Calculations on Pt2Ge (space group Pnma) with r2SCAN meta-GGA yield a convex hull distance ΔE_hull of 76 meV/atom, a crystal binding energy relative to isolated atoms of 5.43 eV atom⁻¹, a density of states at the Fermi level of 0.22 per eV per atom, an unrenormalised electronic heat capacity coefficient of 1.53 mJ/(mol K²), a D_calc of 16.37 g/cm³ and a SOC-corrected formation energy of -0.304 eV atom⁻¹. With r2SCAN meta-GGA, we obtain for LaRhPO (space group P4/nmm) a convex hull distance ΔE_hull of 0.0 meV/atom, a crystal binding energy relative to isolated atoms of 6.16 eV atom⁻¹, a density of states at the Fermi level of 0.31 per eV per atom, an unrenormalised electronic heat capacity coefficient of 2.96 mJ/(mol K²) and a D_calc of 6.86 g/cm³. Calculations on Na2PaHfSe4 (space group P2/m) with r2SCAN meta-GGA yield a convex hull distance ΔE_hull of 70 meV/atom, a crystal binding energy relative to isolated atoms of 4.60 eV atom⁻¹, a density of states at the Fermi level of 0.40 per eV per atom, an unrenormalised electronic heat capacity coefficient of 7.52 mJ/(mol K²), a D_calc of 6.68 g/cm³ and a SOC-corrected formation energy of -1.467 eV atom⁻¹. With r2SCAN meta-GGA, we obtain for LaMn2Al10 (space group Cmcm) a convex hull distance ΔE_hull of 0.0 meV/atom, a crystal binding energy relative to isolated atoms of 3.86 eV atom⁻¹, a density of states at the Fermi level of 0.37 per eV per atom, an unrenormalised electronic heat capacity coefficient of 11.4 mJ/(mol K²) and a D_calc of 3.97 g/cm³. With r2SCAN meta-GGA, we obtain for BaAuGa3 (space group Cmcm) a convex hull distance ΔE_hull of 0.0 meV/atom, a crystal binding energy relative to isolated atoms of 3.39 eV atom⁻¹, a density of states at the Fermi level of 0.35 per eV per atom, an unrenormalised electronic heat capacity coefficient of 4.10 mJ/(mol K²), a D_calc of 8.05 g/cm³ and a SOC-corrected formation energy of -0.604 eV atom⁻¹. With r2SCAN meta-GGA, we obtain for La3PdAg2In3 (space group P-62m) a convex hull distance ΔE_hull of 29 meV/atom, a crystal binding energy relative to isolated atoms of 3.83 eV atom⁻¹, a density of states at the Fermi level of 0.65 per eV per atom, an unrenormalised electronic heat capacity coefficient of 13.77 mJ/(mol K²) and a D_calc of 7.89 g/cm³. Calculations on WMo2Cr (space group F-43m) with r2SCAN meta-GGA yield a convex hull distance ΔE_hull of 119 meV/atom, a crystal binding energy relative to isolated atoms of 5.56 eV atom⁻¹, a density of states at the Fermi level of 0.42 per eV per atom, an unrenormalised electronic heat capacity coefficient of 3.92 mJ/(mol K²), a D_calc of 12.05 g/cm³ and a SOC-corrected formation energy of 0.121 eV atom⁻¹. Calculations on Ra2CaRuO6 (space group Fm-3m) with r2SCAN meta-GGA yield a convex hull distance ΔE_hull of 0.0 meV/atom, a crystal binding energy relative to isolated atoms of 5.21 eV atom⁻¹, a density of states at the Fermi level of 0.54 per eV per atom, an unrenormalised electronic heat capacity coefficient of 12.6 mJ/(mol K²), a D_calc of 7.62 g/cm³ and a SOC-corrected formation energy of -2.378 eV atom⁻¹. Calculations on Ca4BiAs2 (space group I-42d) with r2SCAN+rVV10 yield a convex hull distance ΔE_hull of 57 meV/atom, a crystal binding energy relative to isolated atoms of 3.71 eV atom⁻¹, a density of states at the Fermi level of 0.68 per eV per atom, an unrenormalised electronic heat capacity coefficient of 11.20 mJ/(mol K²), a D_calc of 4.53 g/cm³ and a SOC-corrected formation energy of -1.222 eV atom⁻¹. With r2SCAN meta-GGA, we obtain for Pd8SiTe2 (space group C2/m) a convex hull distance ΔE_hull of 43 meV/atom, a crystal binding energy relative to isolated atoms of 4.19 eV atom⁻¹, a density of states at the Fermi level of 0.34 per eV per atom, an unrenormalised electronic heat capacity coefficient of 8.8 mJ/(mol K²), a D_calc of 10.39 g/cm³ and a SOC-corrected formation energy of -0.362 eV atom⁻¹. Calculations on La2Pd4CuGa3 (space group P-4m2) with r2SCAN meta-GGA yield a convex hull distance ΔE_hull of 23 meV/atom, a crystal binding energy relative to isolated atoms of 4.44 eV atom⁻¹, a density of states at the Fermi level of 0.59 per eV per atom, an unrenormalised electronic heat capacity coefficient of 14.0 mJ/(mol K²) and a D_calc of 8.39 g/cm³. With r2SCAN meta-GGA, we obtain for Ca2Pd6Sb (space group C2/m) a convex hull distance ΔE_hull of 31 meV/atom, a crystal binding energy relative to isolated atoms of 4.12 eV atom⁻¹, a density of states at the Fermi level of 0.45 per eV per atom, an unrenormalised electronic heat capacity coefficient of 9.63 mJ/(mol K²), a D_calc of 8.14 g/cm³ and a SOC-corrected formation energy of -0.632 eV atom⁻¹.